Calculated properties

Calculations on MnFe6Co [R-3m] with r²SCAN (remark: metallic, and in good metals electrons carry most of the heat) yield a Pugh's ratio B/G of 1.83, a speed of sound (longitudinal) of 6.08 km s⁻¹, a transverse acoustic velocity of 3.42 km s⁻¹, an average speed of sound of 3.80 km s⁻¹, a T_Debye of 495 K and a glass limit of κ_lat of 1.4 W m⁻¹ K⁻¹.
Calculations on tetragonal Y2Ge2O7(001)/rock-salt CdO(100) with r²SCAN+rVV10 yield a shortest film–substrate distance of 1.98 Å.
Calculations on monoclinic Re3RbBr10 [C2/m, monoclinic] with r²SCAN+rVV10 yield a Pugh's ratio B/G of 2.54, a speed of sound (longitudinal) of 2.07 km s⁻¹, a transverse acoustic velocity of 1.05 km s⁻¹, an average speed of sound of 1.18 km s⁻¹, a T_Debye of 114 K and a glass limit of κ_lat of 0.25 W m⁻¹ K⁻¹.
Calculations on orthorhombic EuIBr [Pnma, orthorhombic] with r²SCAN+rVV10 yield an E_hull of 0.0 meV per atom, an atomisation energy per atom of 3.90 eV per atom, a crystallographic density D_x of 6.22 g/cc and a formation energy E_f calculated with spin–orbit coupling (SOC) of -2.106 eV per atom.
With GGA-PBEsol, we obtain for tetragonal Nb3Sc2Sr5Te5 [I4/mmm, tetragonal] a crystallographic density D_x of 5.29 g/cc, an E_hull (compound itself excluded from the hull) of 65 meV per atom and a density of states at the Fermi level of 0.56 per eV per atom.
Calculations on cubic ZrAg2TeO6 [Fm-3m, cubic] with HSE yield a theoretical electronic band gap of 3.4 eV.
With HSE, we obtain for Ti3Cu4Sn4 [Immm] a theoretical electronic band gap of 0.0 eV.
Calculations on tetragonal SnPd5As [P4/mmm, tetragonal] with r²SCAN yield a reflectance at a wavelength of 450 nm of 53 %, a reflectance at a wavelength of 550 nm of 62 %, a reflectance at a wavelength of 633 nm of 65 % and a reflectance at a wavelength of 650 nm of 64 %.
With GGA-PBEsol, we obtain for tetragonal FeO [P4_2/mmc, tetragonal] (remark: not the ground state) a theoretical electronic band gap of 0.0 eV.
With PET-OMat-S (machine-learned potential), we obtain for monoclinic Ge [C2/m, monoclinic] a lowest ω_opt(Γ) (< 0 if imaginary) of 57.22 1/cm.
Calculations on LaY3O6 [Ia-3] with r²SCAN yield an average La Bader charge of 2.10 e, an average Y Bader charge of 2.21 e and an average O Bader charge of -1.45 e.
With r²SCAN, we obtain for cubic PdNiMgSc [F-43m, cubic] a cell volume per atom of 16 Å3/atom.
With r²SCAN+U, we obtain for rhombohedral TiCoF6 [R-3, rhombohedral] a Pugh's ratio B/G of 0.70, a speed of sound (longitudinal) of 4.03 km s⁻¹, a transverse acoustic velocity of 2.83 km s⁻¹, an average speed of sound of 3.07 km s⁻¹, a T_Debye of 388 K and a glass limit of κ_lat of 0.97 W m⁻¹ K⁻¹.
Calculations on triclinic ordered Hf0.25Zr0.75O2 [P1, triclinic] with GW (G₀W₀@r²SCAN) yield a theoretical electronic band gap of 5.9 eV.
With r²SCAN, we obtain for trigonal Hf4InS8 [P-3m1, trigonal] a formation enthalpy of -1.6 eV per atom.
Calculations on BaTiGeO5 [C2/c] with r²SCAN yield an E_hull of 33 meV per atom, an atomisation energy per atom of 5.90 eV per atom and a crystallographic density D_x of 5.15 g/cc.
Calculations on CuGa5Se8 [C2] with r²SCAN+rVV10 yield a crystallographic density D_x of 5.28 g/cc, an E_hull (compound itself excluded from the hull) of -6 meV per atom and an atomisation energy per atom of 3.58 eV per atom.
Calculations on rhombohedral Sn2BaI6 [R-3m, rhombohedral] with rVV10 yield a CBM effective mass of 0.35 m_0.
With r²SCAN, we obtain for orthorhombic CoFeB [Fmmm, orthorhombic] a ρλ product along the least favorable axis of 12.1 ×10⁻¹⁶ Ω m² and a transport spin polarization of 33 %.
With MS-PBEl, we obtain for tetragonal Ru3WNb2Ti2 [P4/mmm, tetragonal] a density of states N(E) averaged over approximately E_F ± 0.4 eV of 0.795 states/eV per atom.
Calculations on Pd6InSb [P4/mmm] with WC yield a theoretical electronic band gap of 0.0 eV.
Calculations on tetragonal PdNi3Y2P4 [P-4m2, tetragonal] with r²SCAN yield a C11 of 216 GPa, a C12 of 111 GPa, a C13 of 113 GPa, a C33 of 251 GPa, a C44 of 77.1 GPa and a C66 of 49.0 GPa.
With r²SCAN, we obtain for CaLa2Pt [R3m] a μ_0M_s of 0.009 T and a spin polarisation P(E_F) of 13 %.
Calculations on the junction between GaAs1−xSbx (x = 0.25) and GaAs (substrate: GaAs(001)) with HSE06 with spin–orbit coupling yield a conduction band offset ΔE_c (positive if lower in GaAs0.75Sb0.25) of -0.0223 eV, a valence band offset ΔE_v (positive if lower in GaAs) of 0.385 eV, a theoretical band gap E_g of GaAs0.75Sb0.25 of 0.941 eV and a theoretical band gap E_g of GaAs of 1.30 eV.